DFT results

| compound | space group | system | method | result |
|---|---|---|---|---|
| Al2AsIn2N2P | P1 | - | CHGNet 0.3.0 (machine-learned potential) | mean atomic volume 18 Å3/atom |
| Ba3Hf2Se7 | I4/mmm | electrons | HSE06+SOC | Seebeck coefficient at 300 K and a carrier concentration of 1e+18 cm⁻³ -402 μV/K; Seebeck coefficient at 300 K and a carrier concentration of 1e+19 cm⁻³ -208 μV/K; Seebeck coefficient at 300 K and a carrier concentration of 1e+20 cm⁻³ -67 μV/K |
| C3H9AlCl2OSi | P21/c | - | r2SCAN+rVV10 | Al-site Vzz 2.22 ×10²¹ V/m²; asymmetry parameter η of the Al EFG tensor 0.05; magnitude of the Al quadrupole coupling constant 7.86 MHz; Al NQR frequency ν_NQR (highest line) 2.36 MHz; Si-site Vzz 8.31 ×10²¹ V/m²; asymmetry parameter η of the Si EFG tensor 0.06 |
| B2GeO7Sr2 | P-42_1m | - | r2SCAN | calculated density 4.56 g cm⁻³; atomisation energy per atom 6.05 eV atom⁻¹ |